DFT results

We ran r²SCAN on Ca2P2O7 (C2/m) and found that its principal EFG component Vzz at the Ca site is 2.78 ×10²¹ V/m², its ηQ(Ca) is 0.25, its absolute value of eQV_zz/h at the calcium nucleus is 2.74 MHz, its highest-frequency Ca NQR line is 0.584 MHz, its principal EFG component Vzz at the P site is 6.83 ×10²¹ V/m² and its ηQ(P) is 0.08.

We ran r²SCAN on Sr3In2O6 (I4/mmm) and found that its principal EFG component Vzz at the In site is 6.31 ×10²¹ V/m², its ηQ(In) is 0.00, its absolute value of eQV_zz/h at the indium nucleus is 118 MHz and its highest-frequency In NQR line is 19.6 MHz.

We ran r²SCAN on Nb6VPt (Pm-3) and found that its principal EFG component Vzz at the Nb site is 11.2 ×10²¹ V/m², its ηQ(Nb) is 0.09, its absolute value of eQV_zz/h at the niobium nucleus is 86.8 MHz, its highest-frequency Nb NQR line is 14.5 MHz, its principal EFG component Vzz at the V site is 0.00 ×10²¹ V/m² and its principal EFG component Vzz at the Pt site is 0.00 ×10²¹ V/m².

We ran r²SCAN on Ba2Zn4Sn3Bi (P-4m2) and found that its principal EFG component Vzz at the Ba site is 3.25 ×10²¹ V/m², its ηQ(Ba) is 0.45, its absolute value of eQV_zz/h at the barium nucleus is 18.6 MHz, its highest-frequency Ba NQR line is 9.58 MHz, its principal EFG component Vzz at the Bi site is -56.1 ×10²¹ V/m² and its ηQ(Bi) is 0.00.

We ran r²SCAN on Cu3SnP7 (P21/m) and found that its principal EFG component Vzz at the Sn site is -13.6 ×10²¹ V/m² and its ηQ(Sn) is 0.45.

When Sr6PdPt (Amm2) is calculated with r2SCAN+rVV10, the principal EFG component Vzz at the Pd site is 4.31 ×10²¹ V/m², the ηQ(Pd) is 0.91, the absolute value of eQV_zz/h at the palladium nucleus is 68.7 MHz and the highest-frequency Pd NQR line is 18.4 MHz.

We ran r²SCAN on MgFe6Ge6 (P6/mmm) and found that its principal EFG component Vzz at the Mg site is -0.41 ×10²¹ V/m², its ηQ(Mg) is 0.00, its absolute value of eQV_zz/h at the magnesium nucleus is 1.96 MHz, its highest-frequency Mg NQR line is 0.587 MHz, its principal EFG component Vzz at the Fe site is -4.12 ×10²¹ V/m² and its ηQ(Fe) is 0.37.

When Cu2VO3(PO4) (Cm) is calculated with r2SCAN+U, the principal EFG component Vzz at the Cu site is -17.1 ×10²¹ V/m², the ηQ(Cu) is 0.09, the absolute value of eQV_zz/h at the copper nucleus is 91.2 MHz, the highest-frequency Cu NQR line is 45.6 MHz, the principal EFG component Vzz at the V site is 4.72 ×10²¹ V/m² and the ηQ(V) is 0.48.

We ran r2SCAN+rVV10 on Cs2AgP (Cmcm) and found that its principal EFG component Vzz at the P site is -2.94 ×10²¹ V/m² and its ηQ(P) is 0.46.

We ran r2SCAN+rVV10 on InPS4 (P-1) and found that its principal EFG component Vzz at the In site is 8.91 ×10²¹ V/m², its ηQ(In) is 0.15, its absolute value of eQV_zz/h at the indium nucleus is 166 MHz, its highest-frequency In NQR line is 27.7 MHz, its principal EFG component Vzz at the P site is -2.00 ×10²¹ V/m² and its ηQ(P) is 0.84.

When K3La(BO3)2 (Pnnm) is calculated with r²SCAN, the principal EFG component Vzz at the La site is -2.80 ×10²¹ V/m², the ηQ(La) is 0.33, the absolute value of eQV_zz/h at the lanthanum nucleus is 14.0 MHz, the highest-frequency La NQR line is 2.96 MHz, the principal EFG component Vzz at the B site is 2.67 ×10²¹ V/m² and the ηQ(B) is 0.00.

When La3RuSn (P-1) is calculated with r²SCAN, the principal EFG component Vzz at the Ru site is -13.4 ×10²¹ V/m², the ηQ(Ru) is 0.83, the absolute value of eQV_zz/h at the ruthenium nucleus is 149 MHz, the highest-frequency Ru NQR line is 40.6 MHz, the principal EFG component Vzz at the Sn site is 5.86 ×10²¹ V/m² and the ηQ(Sn) is 0.39.

When Ba4AgBi8 (Pmm2) is calculated with r2SCAN+rVV10, the principal EFG component Vzz at the Ag site is -2.25 ×10²¹ V/m² and the ηQ(Ag) is 0.69.

When RbInUBr6 (P-31c) is calculated with r2SCAN+U, the principal EFG component Vzz at the Rb site is 1.01 ×10²¹ V/m², the ηQ(Rb) is 0.00, the absolute value of eQV_zz/h at the rubidium nucleus is 3.27 MHz, the highest-frequency Rb NQR line is 1.63 MHz, the principal EFG component Vzz at the In site is 1.60 ×10²¹ V/m² and the ηQ(In) is 0.00.

We ran r²SCAN on RhB (P63/mmc) and found that its principal EFG component Vzz at the Rh site is -12.5 ×10²¹ V/m², its ηQ(Rh) is 0.00, its principal EFG component Vzz at the B site is 1.10 ×10²¹ V/m², its ηQ(B) is 0.00, its absolute value of eQV_zz/h at the boron nucleus is 1.08 MHz and its highest-frequency B NQR line is 0.540 MHz.

We ran r²SCAN on CsRb2KAu4 (R-3m) and found that its principal EFG component Vzz at the Cs site is -0.26 ×10²¹ V/m², its ηQ(Cs) is 0.00, its absolute value of eQV_zz/h at the cesium nucleus is 0.022 MHz, its highest-frequency Cs NQR line is 0.005 MHz, its principal EFG component Vzz at the Rb site is 0.32 ×10²¹ V/m² and its ηQ(Rb) is 0.00.